First-principles data

Calculations on tetragonal Sn<sub>2</sub>PdRuTa<sub>2</sub> in I-42d with PBEsol yield a unit-cell volume (24 atoms) of 466.1 Å³. Calculations on orthorhombic Mg₆SeSTe₄ in No. 21 with r2SCAN yield a unit cell volume (24 atoms) of 726.3 Å³. With PET-OMat-S (machine-learned potential), we obtain for Cu2ZnSnS4 in I-4 a unit-cell volume (Z = 2) of 325.4 Å³ and a volume per atom of 20.34 Å³. Calculations on ZrTiO4 in P21212 with PBE yield a conventional cell volume of 139.5 Å³ and a number of atoms in the cell of 12. With MACE-MPA-0 (machine-learned potential), we obtain for V2SbTeS in P21/m (remark: doubtful: it relaxed to a cell whose proportions differ from the given one's by over 8%) a cell volume (10 atoms) of 214.4 Å³. With HSE06, we obtain for monoclinic ZnHgCd<sub>2</sub>S<sub>3</sub>Se in Pm a unit cell volume of 199.5 Å³ and a number of formula units Z of 1. Calculations on orthorhombic ZrSc<sub>2</sub>MgO<sub>6</sub> in Ibca with r2SCAN yield a volume of the unit cell of 951.2 Å³, a number of atoms in the cell of 80 and a volume per atom of 11.89 Å³. With rev-vdW-DF2+U, we obtain for tetragonal YSbV<sub>2</sub>O<sub>8</sub> in I-4m2 a unit-cell volume of 327.5 Å³, a number of formula units Z of 2 and a volume per atom of 13.65 Å³. With SevenNet-0+D3(BJ) (machine-learned potential), we obtain for trigonal AlGaSb<sub>2</sub> in P3m1 a cell volume of 116.2 Å³, a number of atoms in the cell of 4 and a volume per atom of 29.05 Å³. With PBEsol, we obtain for monoclinic SrBaGeSe<sub>4</sub> in Pm a cell volume (14 atoms) of 404.4 Å³ and a volume per atom of 28.89 Å³. Calculations on RbAgO2 in Cmcm with r2SCAN yield a volume of the conventional unit cell (Z = 4) of 338.4 Å³ and a volume per atom of 21.15 Å³. Calculations on ScBi3Ru2O9 in C2/m with SevenNet-0 (machine-learned potential) yield a volume of the unit cell (Z = 2) of 406.0 Å³ and a volume per atom of 13.53 Å³. With HSE06, we obtain for rock-salt MgS in Fm-3m a unit-cell volume of 140.2 Å³, a number of formula units Z of 4 and a volume per atom of 17.53 Å³. With r2SCAN, we obtain for triclinic Al<sub>6</sub>ZnOs<sub>4</sub>Si in P1 a unit-cell volume of 163.6 Å³ and a number of formula units Z of 1. With AM05, we obtain for Li3Cu2O4 in C2/m (remark: doubtful) a unit cell volume (Z = 2) of 173.1 Å³ and a volume per atom of 9.617 Å³. Calculations on rhombohedral ThPrSbSe in R3m with r²SCAN+rVV10 yield a unit cell volume (hexagonal axes, 12 atoms) of 353.3 Å³ and a volume per atom of 29.44 Å³.